Computed values

According to optB86b-vdW, CdNbPt₂ (P4/mmm, No. 123) has a formation energy of -0.6 eV per atom.
At the r²SCAN level, Ti₂PdSn (I4/mmm, No. 139) shows an interband ε2 (0.5 eV) of 35, an interband ε2 (0.75 eV) of 24, an interband ε2 (1 eV) of 22, an interband ε2 (1.25 eV) of 24, an interband ε2 (1.5 eV) of 21 and an interband ε2 (2 eV) of 17.
According to MACE-MPA-0 (machine-learned potential), Al₄NSb₃ (I4̄2m, No. 121) ([110] axis strained uniaxially by +3%) has a lowest optical phonon at the zone centre (negative if imaginary) of 65.04 cm⁻¹.
At the r2SCAN+U+rVV10 level, Cs₃RbMn₂Cl₈ (P3̄m1, No. 164) shows a largest spin moment within a sphere of 4.28 μB.
According to r2SCAN+rVV10, Rb₃Sn₄Br₁₂ (Im3̄, No. 204) has a nearest neighbours (Sn–Br) of 2.86 Å and a nearest neighbours (Rb–Br) of 3.53 Å.
According to r²SCAN, ScRh₂Sn (P4/mmm, No. 123) has a resistivity times mean free path along worst axis of 25.7 ×10⁻¹⁶ Ω m².
At the r2SCAN+U level, CuBeCoO₃ (R3m, No. 160) shows a bulk modulus of 208 GPa.
According to PET-OMat-S (machine-learned potential), PtSSe (Pm, No. 6) (remark: doubtful: it includes the strain energy of another functional's geometry) has a formation energy of -0.4 eV per atom.
According to r2SCAN+rVV10, Se₂S₇ (C2, No. 5) has a density of 2.36 g/cm³ and an energy above competing phases of 37 meV/atom.
According to r²SCAN, Pd2AsSe (P21/c) has a states at the Fermi level per eV per atom of its element (Pd 4d) of 0.36, a states at the Fermi level per eV per atom of its element (As 4s) of 0.089, a states at the Fermi level per eV per atom of its element (As 4p) of 0.45 and a states at the Fermi level per eV per atom of its element (Se 4p) of 0.49.
According to r2SCAN with spin–orbit coupling, LaY3Se6 (P21/m) has a valence spin splitting of 0.00 meV, a valence spin splitting coefficient α of 0.00 eV Å, a conduction spin splitting of 0.00 meV and a conduction spin splitting coefficient α of 0.00 eV Å.
According to PBEsol, KLaIn2I5Cl (P1) (remark: without LO-TO splitting) has a highest zone-center phonon frequency of 216 cm⁻¹.